With r2SCAN meta-GGA, we obtain for C3 Mo1 Ta1 Ti1 (C2/m) a mean density of states in a window of roughly ±0.4 eV centred on EF of 0.376 states/eV per atom. With HSE06 hybrid DFT, we obtain for Ga3 La1 Ru2 (P6/mmm) a mean density of states in a window of roughly ±0.4 eV centred on EF of 0.573 states/eV per atom. Calculations on C12H12Cl4AuN2 (P-1) (at 0.5 GPa) with r2SCAN meta-GGA yield a mean density of states in a window of roughly ±0.4 eV centred on EF of 0.117 states/eV per atom. With DFT (PBEsol), we obtain for Cd1 Cs1 Er1 Te3 (Cmcm) (uniaxially strained by +1.5% along [001], zero transverse strain) a mean density of states in a window of roughly ±0.4 eV centred on EF of 0.868 states/eV per atom, a spin polarization P close to the Fermi level of -73.55 %, a largest on-site spin moment of 2.619 μ_B, a strain energy per atom of 1.291 meV atom⁻¹ and an applied uniaxial stress (σ > 0 for tension) of 0.727 GPa. With rev-vdW-DF2, we obtain for Hf1 Mo1 Se8 Sn2 (C2/m) (-0.75% (010) biaxial strain) a mean density of states in a window of roughly ±0.4 eV centred on EF of 0.497 states/eV per atom, a spin polarization P close to the Fermi level of 7.22 %, a largest on-site spin moment of 0.400 μ_B, a strain energy per atom of 0.704 meV atom⁻¹ and a mean biaxial stress (tension positive) of -0.586 GPa. Calculations on Rh1 Si1 Y1 (P4/nmm) with r2SCAN meta-GGA yield a mean density of states in a window of roughly ±0.4 eV centred on EF of 0.617 states/eV per atom. Calculations on ordered V3Sn0.5Ge0.5 (Pm-3) with vdW-DF3-opt1 yield a mean density of states in a window of roughly ±0.4 eV centred on EF of 1.347 states/eV per atom. With HSE12, we obtain for Pb3Sn2HgTe6 (C2/m) a mean density of states in a window of roughly ±0.4 eV centred on EF of 0.133 states/eV per atom. Calculations on Cu1 In1 Se4 Sn1 (Imma) with DFT (PBEsol) yield a mean density of states in a window of roughly ±0.4 eV centred on EF of 0.299 states/eV per atom. With MS0, we obtain for ordered Mg0.25Zn0.75ZrRh (I4mm) (uniaxial [001] strain of -0.8%) a mean density of states in a window of roughly ±0.4 eV centred on EF of 0.631 states/eV per atom. With HISS, we obtain for ordered YZrIr2Al0.5Ga0.5 (C222) a mean density of states in a window of roughly ±0.4 eV centred on EF of 0.480 states/eV per atom. Calculations on RhPt3Cu12 (P4/mmm) with HSE06 hybrid DFT yield a mean density of states in a window of roughly ±0.4 eV centred on EF of 0.347 states/eV per atom, a GH of 49.41 GPa, a polycrystalline Young's modulus (Hill) of 134.5 GPa, an elastic constant C11 of 195.8 GPa, an elastic constant C12 of 146.1 GPa and an elastic constant C13 of 143.3 GPa. With DFT (PBEsol), we obtain for the Cd_Si defect in fluorite-type cobalt disilicide (Fm-3m) (12.5% Cd substitution) a mean density of states in a window of roughly ±0.4 eV centred on EF of 0.469 states/eV per atom. Calculations on C3 Nb1 Ta3 W2 (P3m1) (ordering with P3m1 symmetry, 12% of pairs unlike) with r2SCAN meta-GGA yield a mean density of states in a window of roughly ±0.4 eV centred on EF of 0.329 states/eV per atom and an energy measured from that of the P3m1 ordering with an unlike-pair fraction of 0% of -7.630 meV atom⁻¹. With r2SCAN+D3(BJ), we obtain for Cl1 Mo3 S7 Zr1 (P1) (mid pair) a mean density of states in a window of roughly ±0.4 eV centred on EF of 0.162 states/eV per atom and an energy change ΔE on forming the pair from isolated defects of 0.455 eV. Calculations on PtNi4 (I4/mmm) (no spin) with v2-sregTM yield a mean density of states in a window of roughly ±0.4 eV centred on EF of 1.963 states/eV per atom. Calculations on the Zn_Ag defect in Ag1 Cr2 S4 (I41/amd) (1 out of 4) with DFT-LDA yield a mean density of states in a window of roughly ±0.4 eV centred on EF of 0.390 states/eV per atom, a spin polarization P close to the Fermi level of 84.22 %, a net spin magnetic moment per cell of 21.07 μ_B and a largest on-site spin moment of 2.991 μ_B. With AM05, we obtain for Cu1 Ga1 Ir1 Pd1 (F-43m) a mean density of states in a window of roughly ±0.4 eV centred on EF of 0.439 states/eV per atom. With r2SCAN+rVV10, we obtain for the neutral Ni_Pd defect in Al1 Ni1 Pd1 Rh1 (F-43m) (32-atom host supercell) a mean density of states in a window of roughly ±0.4 eV centred on EF of 0.703 states/eV per atom, a spin polarization P close to the Fermi level of -60.91 %, a net spin magnetic moment per cell of 8.417 μ_B and a largest on-site spin moment of 0.934 μ_B. With BEEF-vdW, we obtain for S10 Sn4 V1 (P-3m1) (using the VSn4Se10 cell parameters) a mean density of states in a window of roughly ±0.4 eV centred on EF of 0.238 states/eV per atom, a spin polarization P close to the Fermi level of 78.15 % and a largest on-site spin moment of 1.594 μ_B. Calculations on the Zr_Sc defect in Ag3 Sc1 Zn2 (P63/mmc) (1 out of 6) with r2SCAN meta-GGA yield a mean density of states in a window of roughly ±0.4 eV centred on EF of 0.494 states/eV per atom. Calculations on Al4 Pt4 Sr3 (I-42m) with r2SCAN meta-GGA yield a mean density of states in a window of roughly ±0.4 eV centred on EF of 0.423 states/eV per atom. With vdW-DF-C09, we obtain for Cu7 Pt5 (Cm) (+1.5% (001) biaxial strain) a mean density of states in a window of roughly ±0.4 eV centred on EF of 0.647 states/eV per atom. Calculations on Al2 Pd1 Ru1 (P4/mmm) with LAK yield a mean density of states in a window of roughly ±0.4 eV centred on EF of 0.218 states/eV per atom.